r²SCAN run on Al3 Mg2 Mn1 S8 (R3̄m) finished: Mn 3d orbital occupancy per atom = 5.2, centroid of the occupied Mn 3d PDOS (EF = 0) = -3.63 eV, Al 3p orbital occupancy per atom = 1.7, S 3p orbital occupancy per atom = 4.9, centroid of the occupied S 3p PDOS (EF = 0) = -3.40 eV
r²SCAN+rVV10 run on Hg1 Mg1 Se2 (P4̄m2) finished: Mg RMS displacement per axis at 0 K = 0.063 Å, Hg RMS displacement per axis at 0 K = 0.049 Å, Se RMS displacement per axis at 0 K = 0.047 Å
BEEF-vdW run on Ag1 Hf1 Pd6 (Amm2) (remark: doubtful: it includes the strain energy of another functional's geometry) finished: relative energy E_rel (reference: P4/mmm ordering) = 5.786 meV atom⁻¹
PBEsol run on manganese hexafluorozirconate (MnZrF₆) (R3̄) finished: second-order elastic constant C44 = 35.38 GPa, largest on-site spin moment = 4.470 μB, isotropic aggregate VP = 3.606 km/s, isotropic aggregate VS = 2.572 km/s, θD^el = 320.8 K
r²SCAN with HSE06 band edges run on magnesium sulfide (MgS) (R3m), O_S, 3a position (0, 0, 0.53), optimal growth conditions for forming this defect finished: ΔEf(q = 0) with the Fermi energy at the VBM = 1.06 eV, ΔEf(q = -1) with the Fermi energy at the VBM = 5.99 eV
r²SCAN+U run on Y4MgMn3O12 (P-1) finished: magnetic moment = 0.55 μ_B/atom
r²SCAN run on lutetium molybdate (Lu₂Mo₃O₁₂) (C2/c), T = 600 K finished: heat-carrier mean free path (median) = 2.9 nm, v_median of heat-carrying phonons = 2.1 km/s, median relaxation time τ of the heat carriers = 1.5 ps
r²SCAN+U run on CrSnO4 (I-4m2) finished: Fermi-level DOS projected onto Cr 3d orbitals (per eV per Cr atom) = 0.14, Fermi-level DOS projected onto Sn 5s orbitals (per eV per Sn atom) = 0.00, Fermi-level DOS projected onto Sn 5p orbitals (per eV per Sn atom) = 0.002, Fermi-level DOS projected onto O 2p orbitals (per eV per O atom) = 0.044
LDA run on Al2 Cu1 Ni3 Ti2 (P4̄m2) finished: V/N = 12.2 Å3/atom
r²SCAN run on CaLaNi6Pt2B2 (P6/mmm) finished: nearest-neighbour Ni–B distance = 2.00 Å, nearest-neighbour Ni–Pt distance = 2.63 Å, nearest-neighbour Ca–Ni distance = 2.90 Å, nearest-neighbour La–Pt distance = 2.97 Å
r²SCAN with HSE06 band edges run on B12 Mg1 Si2 (Pnma), Va_Si, 4c site (0.08, 0.25, 0.87), most favorable growth conditions for this defect finished: ΔEf(q = -4) with the Fermi energy at the VBM = 12.40 eV
r²SCAN+rVV10 run on Mo1 Ni2 Se5 (P312) (remark: the magnetic order is undecided) finished: maximum on-site magnetic moment = 0.80 μB, saturation magnetization = 0.03 T, abs(P(EF)) = 74 %